[PBEsol] C15 Ir₂Y (211): γ_surf = 2.31 J/m2
[HSE06 + SOC] GeIn₂S₄ in Pnma: intrinsic electrical conductivity divided by the relaxation time at 900 K = 0.0016 ×10¹⁸ per Ω m s
[r2SCAN] RuTaW₄ in P3̄m1: ρλ product along [001] = 7.925 10⁻¹⁶ Ω m²
[r2SCAN + SOC] ZnSnP2 in P-4m2, electrons (remark: The undoped crystal's own electrons and holes change the coefficient by 10 μV/K or more up to 10¹⁸ per cm³ at 900 K, and the second set's often at heavier doping and lower temperature too. Those values hang on the gap, and on giving electrons and holes the same relaxation time. r2SCAN usually makes a gap too narrow. HSE06 gives these bands a gap of 1.27 eV): thermoelectric power (TEP) at 600 K with doping of 1e+18 per cubic centimetre = -452 μV K⁻¹, thermoelectric power (TEP) at 600 K with doping of 1e+19 per cubic centimetre = -260 μV K⁻¹, thermoelectric power (TEP) at 600 K with doping of 1e+20 per cubic centimetre = -108 μV K⁻¹
[PBEsol] ordered Ta₀.₅Nb₀.₅W in Fm3̄m: atomic volume = 16.5 Å³/atom
[HSE06 + SOC] ThGeO4 in I41/amd, holes: thermoelectric power (TEP) at 900 K with doping of 1e+18 per cubic centimetre = 814 μV K⁻¹, thermoelectric power (TEP) at 900 K with doping of 1e+19 per cubic centimetre = 615 μV K⁻¹, thermoelectric power (TEP) at 900 K with doping of 1e+20 per cubic centimetre = 417 μV K⁻¹, thermoelectric power (TEP) at 900 K with doping of 1e+21 per cubic centimetre = 217 μV K⁻¹
[r2SCAN] NbNiRh in Amm2: bare conduction-electron plasma energy E_p = 3.91 eV, unscreened plasma energy (minimum over polarisation directions) = 2.31 eV, energy of the lowest-lying plasmon = 12.16 eV, total solar absorptance of an opaque surface = 40 %, visible light transmittance of a 10 nm film = 14 %, hyperbolic spectral bandwidth Δ(ħω) = 0.00 eV
[r2SCAN+rVV10] a-Si₂₃B₁₈.₈O₂₆.₂N₃₂ (remark: a learned potential made the glass): high-frequency dielectric constant ε_∞ = 2.97, zero-frequency dielectric constant = 5.31